Calculated properties

CoRu2Ga3Ge2 (No. 2) / DFT (PBE) / conventional cell volume (Z = 2): 238.6 Å³ / volume per atom: 14.91 Å³
Ga3BN4 (No. 215) / DFT (PBEsol) / conventional cell volume: 78.08 Å³ / number of formula units Z: 1
RbScPo2 (No. 166) / LC-ωPBE / conventional cell volume (hexagonal axes, 12 atoms): 429.0 Å³
LiYAuAl (No. 216) / DFT (PBEsol) / conventional cell volume: 288.8 Å³ / number of formula units Z: 4 / volume per atom: 18.05 Å³
Ga2Al2AsSb3 (No. 8) / r2SCAN meta-GGA / conventional cell volume: 443.5 Å³ / number of formula units Z: 2 / volume per atom: 27.72 Å³
NaPrRuH6 (No. 216) / SevenNet-0 (machine-learned potential) / conventional cell volume (Z = 4): 379.7 Å³ / volume per atom: 10.55 Å³
stannite-type copper zinc germanium sulfide / r2SCAN+rVV10 / conventional cell volume (16 atoms): 292.8 Å³
LiBiO2 (R-3m) / DFT-LDA / conventional cell volume (hexagonal axes, Z = 3): 153.8 Å³
sodium sulfide (No. 225) / PET-OMat-S (machine-learned potential) / conventional cell volume: 283.3 Å³ / number of formula units Z: 4
zirconium disulfide (No. 137) / r2SCAN meta-GGA / conventional cell volume (6 atoms): 124.8 Å³ / volume per atom: 20.80 Å³
GaAlO3 (R3) / MACE-MPA-0 (machine-learned potential) / conventional cell volume (hexagonal axes): 560.3 Å³ / number of atoms in the cell: 60
Sr2Pt8Sb5P7 (P1) / r2SCAN meta-GGA / conventional cell volume: 445.3 Å³ / number of formula units Z: 1
KClF6 (No. 166) / DFT (PBEsol) / conventional cell volume (hexagonal axes, 24 atoms): 367.1 Å³
BaSr2Tl3S3Cl3 (Cm) / sX-LDA / conventional cell volume (Z = 2): 727.8 Å³
Rb4IrO4 (C2/m) / MACE-MPA-0+D3(BJ) (machine-learned potential) / conventional cell volume (Z = 2): 385.9 Å³ / volume per atom: 21.44 Å³
diamond cubic Si (Fd-3m) / DFT (PBE) / conventional cell volume (8 atoms): 163.4 Å³